First-principles data

Formula  Space group  Functional  Result
triclinic CsKTi₂Br₈  #2  r²SCAN+U+rVV10 shifted to the HSE06 gap  calculated absorption threshold measured from the band-gap energy 0.16 eV; photon energy hν at the 10 per micron onset of direct absorption 4.35 eV; coefficient of direct absorption for 589 nm light 0.00 per μm; ideal PCE at 0.5 μm absorber thickness (direct transitions only) 4.5 %
rhombohedral Y₆OsO₁₂  #148  r²SCAN shifted to the HSE06 gap  calculated absorption threshold measured from the band-gap energy 0.01 eV; photon energy hν at the 10 per micron onset of direct absorption 1.62 eV; coefficient of direct absorption for 589 nm light 0.012 per μm; ideal PCE at 0.5 μm absorber thickness (direct transitions only) 17.6 %
monoclinic Rb₂Zn₂Te₂S  #12  r²SCAN+rVV10 shifted to the HSE06 gap  calculated absorption threshold measured from the band-gap energy 0.29 eV; photon energy hν at the 10 per micron onset of direct absorption 3.58 eV; coefficient of direct absorption for 589 nm light 0.00 per μm; ideal PCE at 0.5 μm absorber thickness (direct transitions only) 7.7 %
FrRbTe5  Cm  r²SCAN+rVV10 shifted to the HSE06 gap  calculated absorption threshold measured from the band-gap energy 0.26 eV; photon energy hν at the 10 per micron onset of direct absorption 1.34 eV; ideal PCE at 0.5 μm absorber thickness (direct transitions only) 24.1 %
triclinic Rb₂NbS₃  #2  r²SCAN+rVV10 shifted to the HSE06 gap  calculated absorption threshold measured from the band-gap energy 0.20 eV; photon energy hν at the 10 per micron onset of direct absorption 3.68 eV; coefficient of direct absorption for 589 nm light 0.00 per μm; ideal PCE at 0.5 μm absorber thickness (direct transitions only) 15.1 %
monoclinic C₈HKN₄O₂  #14  r²SCAN+rVV10 shifted to the HSE06 gap  calculated absorption threshold measured from the band-gap energy 0.17 eV; photon energy hν at the 10 per micron onset of direct absorption 2.38 eV; coefficient of direct absorption for 589 nm light 0.00 per μm; ideal PCE at 0.5 μm absorber thickness (direct transitions only) 12.4 %
orthorhombic AcMgON  #29  r²SCAN shifted to the HSE06 gap  calculated absorption threshold measured from the band-gap energy 0.27 eV; photon energy hν at the 10 per micron onset of direct absorption 3.51 eV; coefficient of direct absorption for 589 nm light 0.00 per μm; ideal PCE at 0.5 μm absorber thickness (direct transitions only) 13.5 %
Na3As  P63cm  r²SCAN shifted to the HSE06 gap  calculated absorption threshold measured from the band-gap energy 0.07 eV; photon energy hν at the 10 per micron onset of direct absorption 2.25 eV; coefficient of direct absorption for 589 nm light 9.0 per μm; ideal PCE at 0.5 μm absorber thickness (direct transitions only) 22.4 %
monoclinic Ce₂MgN₂Se₂  #12  r²SCAN shifted to the HSE06 gap  calculated absorption threshold measured from the band-gap energy 0.17 eV; photon energy hν at the 10 per micron onset of direct absorption 2.20 eV; coefficient of direct absorption for 589 nm light 7.2 per μm; ideal PCE at 0.5 μm absorber thickness (direct transitions only) 24.8 %
NaAlTe2  I4/mcm  r²SCAN+rVV10 shifted to the HSE06 gap  calculated absorption threshold measured from the band-gap energy 0.97 eV; photon energy hν at the 10 per micron onset of direct absorption 3.38 eV; coefficient of direct absorption for 589 nm light 0.00 per μm; ideal PCE at 0.5 μm absorber thickness (direct transitions only) 3.6 %
AgPdBr3  P-1  r²SCAN+rVV10 shifted to the HSE06 gap  calculated absorption threshold measured from the band-gap energy 0.09 eV; photon energy hν at the 10 per micron onset of direct absorption 2.62 eV; coefficient of direct absorption for 589 nm light 0.00 per μm; ideal PCE at 0.5 μm absorber thickness (direct transitions only) 14.4 %
Na4CrTi3S8  R3m  r²SCAN shifted to the HSE06 gap  calculated absorption threshold measured from the band-gap energy 0.40 eV; photon energy hν at the 10 per micron onset of direct absorption 2.00 eV; coefficient of direct absorption for 589 nm light 29 per μm; ideal PCE at 0.5 μm absorber thickness (direct transitions only) 20.8 %